DFT results

formula & symmetry & theory & result \\
\hline
strontium hexafluoroarsenate (Sr(AsF6)2) & I-42d & r2SCAN & E_above_hull 0.0 meV per atom; energy of cohesion 3.93 eV/atom; ρ_calc 2.98 g/cm³ \\
MgTaNbO6 & P21212 & r2SCAN & E_above_hull 0.0 meV per atom; energy of cohesion 6.75 eV/atom; ρ_calc 6.41 g/cm³; SOC-corrected formation energy -3.065 eV/atom \\
barium zinc divanadate (BaZnV2O7) & P21/c & r2SCAN & E_above_hull 0.0 meV per atom; energy of cohesion 5.62 eV/atom; ρ_calc 4.43 g/cm³ \\
K2Li14Zr3O14 & Immm & r2SCAN & E_above_hull 0.0 meV per atom; energy of cohesion 4.94 eV/atom; ρ_calc 3.18 g/cm³ \\
BaMnFeAs2 & I-4m2 & r2SCAN & E_above_hull 40 meV per atom; energy of cohesion 3.93 eV/atom; ρ_calc 5.91 g/cm³ \\
C22H38F6MnN8O4P & P-1 & r²SCAN+rVV10 & E_above_hull 227 meV per atom; energy of cohesion 4.47 eV/atom; ρ_calc 1.63 g/cm³ \\
BaSr2In2O6 & I4/mmm & r2SCAN & E_above_hull 86 meV per atom; energy of cohesion 4.89 eV/atom; ρ_calc 5.84 g/cm³ \\
YAs2O4Cl & P4212 & r2SCAN & E_above_hull 0.0 meV per atom; energy of cohesion 4.95 eV/atom; ρ_calc 4.66 g/cm³ \\